First-principles data

Q: What does r2SCAN+rVV10 give for AlH₃AsO₃(OH)₃ (#146)?
A: The cell volume V (hexagonal axes, 42 atoms) is 322.6 Å³.

Task: estimate the DFT (PBEsol) result for TaV4Mo (Cmmm).
Answer: cell volume V (Z = 2) 170.3 Å³ and volume per atom 14.20 Å³

Q: What does DFT (PBEsol) give for HfSi₄C₅ (#156)?
A: The cell volume V (10 atoms) is 113.4 Å³ and the volume per atom is 11.34 Å³.

Task: estimate the r2SCAN+SOC result for Ga4N3As (Cm).
Answer: cell volume V 221.7 Å³, number of atoms in the cell 16 and volume per atom 13.86 Å³

Q: What does SevenNet-0+D3(BJ) (machine-learned potential) give for In₄S₃Se₃ (#10)?
A: The cell volume V is 239.6 Å³ and the number of formula units Z is 1.

Q: What does DFT (PBE) give for Tl₂PtHfS₄ (#140)?
A: The cell volume V is 822.1 Å³ and the number of formula units Z is 4.

Q: What does DFT (PBE) give for FePtPdNi (#47)?
A: The cell volume V (Z = 1) is 54.76 Å³.

Q: What does DFT (PBE) give for layered LiCoO2 (R-3m)?
A: The cell volume V (hexagonal axes, 12 atoms) is 99.20 Å³.

Task: estimate the r2SCAN meta-GGA result for CaTiN₂ (#166).
Answer: cell volume V (hexagonal axes, 12 atoms) 139.1 Å³ and volume per atom 11.59 Å³

Q: What does r2SCAN meta-GGA give for NaLiSnF₆ (#149)?
A: The cell volume V (Z = 1) is 107.4 Å³.

Q: What does r2SCAN meta-GGA give for GePtO₄ (#65)?
A: The cell volume V (Z = 2) is 121.4 Å³.

Task: estimate the MS2 result for Al (#225).
Answer: cell volume V (4 atoms) 65.00 Å³

Task: estimate the r2SCAN meta-GGA result for NaTbSi₂O₆ (#2).
Answer: cell volume V 423.9 Å³, number of formula units Z 3 and volume per atom 14.13 Å³

Q: What does r2SCAN meta-GGA give for Sr3Co2O8 (R-3m)?
A: The cell volume V (hexagonal axes) is 526.1 Å³ and the number of formula units Z is 3.

Task: estimate the DFT (PBEsol) result for Hf₂TaMoGe₂ (#26).
Answer: cell volume V 206.4 Å³, number of atoms in the cell 12 and volume per atom 17.20 Å³

Q: What does vdW-DF give for KCdP (P63/mmc)?
A: The cell volume V is 179.0 Å³ and the number of atoms in the cell is 6.